Calculated properties

Within PET-OMat-S+D3(BJ) (machine-learned potential), WMoS₃Te (P3m1) is found to have a cell volume of 114.2 Å³, a number of formula units Z of 1 and a volume per atom of 19.04 Å³.

Within HSE06, TlGa₃Al₂Sb₆ (P3m1) is found to have a volume of the conventional unit cell (12 atoms) of 363.4 Å³.

MoAl₄ (R3̄m) was studied in MS1, where its unit cell volume (hexagonal axes) equals 241.0 Å³ and its number of formula units Z equals 3.

Within WC, ZrTi₂Mo (P4/mmm) is found to have a volume of the unit cell of 69.77 Å³ and a number of formula units Z of 1.

Fe₆Pd (Pmmm) was studied in r2SCAN, where its cell volume V equals 346.1 Å³, its number of formula units Z equals 4 and its volume per atom equals 12.36 Å³.

Within r2SCAN+U, NaMn₂FeO₆ (P6₃/mcm) is found to have a cell volume (20 atoms) of 251.2 Å³ and a volume per atom of 12.56 Å³.

Sn₄Te₅S (C2/m) was studied in PET-MAD-S 1.6 (machine-learned potential) (remark: doubtful: it relaxed to a cell whose proportions differ from the given one's by over 8%), where its cell volume V equals 632.0 Å³ and its number of formula units Z equals 2.

C₉H₇CrO₃ (P1̄) was studied in r2SCAN+rVV10, where its unit cell volume (Z = 2) equals 410.8 Å³.

Within PET-OMat-S (machine-learned potential), rock-salt SnTe (Fm3̄m) is found to have a conventional cell volume of 262.7 Å³ and a number of atoms in the cell of 8.

Within r2SCAN, Mg₃B₄ (P6₃/mmc) is found to have a conventional cell volume of 158.1 Å³ and a number of atoms in the cell of 14.

RbIrS₂ (P3̄m1) was studied in HISS, where its unit cell volume (4 atoms) equals 84.29 Å³.

Within PBEsol, YGaAlN3 (Cc) is found to have a cell volume of 305.3 Å³ and a number of formula units Z of 4.

CuAgSb (F4̄3m) was studied in r2SCAN, where its volume of the conventional unit cell equals 233.5 Å³, its number of formula units Z equals 4 and its volume per atom equals 19.46 Å³.

Within PBE+U, Cs₂MnF₅ (Cmc2₁) is found to have a unit cell volume (32 atoms) of 754.2 Å³ and a volume per atom of 23.57 Å³.

Within rVV10, C₉H₇As₃ (P1̄) is found to have a conventional cell volume of 516.7 Å³, a number of atoms in the cell of 38 and a volume per atom of 13.60 Å³.

Within PBEsol, AlPtNiZn (I4̄m2) is found to have a conventional cell volume (8 atoms) of 103.3 Å³ and a volume per atom of 12.92 Å³.

W₂S₅O (I4/mmm) was studied in r2SCAN, where its volume of the unit cell (16 atoms) equals 367.1 Å³.

Within PBEsol, Al₅P₃As₂ (Imm2) is found to have a cell volume of 427.5 Å³ and a number of formula units Z of 2.

Within HSE06, tetragonal AgGaS₂ is found to have a volume of the unit cell (16 atoms) of 348.3 Å³.

Within HSE06, Rb₂GeS₃ (C2/m) is found to have a cell volume V (Z = 4) of 763.7 Å³.

Within PBE, Zr₃PtSi₄ (Pm) is found to have a unit cell volume of 140.1 Å³, a number of formula units Z of 1 and a volume per atom of 17.51 Å³.

Within r2SCAN, Ag₃VO₄ (P4̄3n) is found to have a unit-cell volume (16 atoms) of 227.2 Å³.

IrMo₄Al₅ (P4/mmm) was studied in r2SCAN, where its conventional cell volume equals 149.5 Å³ and its number of formula units Z equals 1.

HfZrN₂ (P6̄m2) was studied in MACE-MPA-0 (machine-learned potential), where its unit cell volume equals 47.83 Å³, its number of formula units Z equals 1 and its volume per atom equals 11.96 Å³.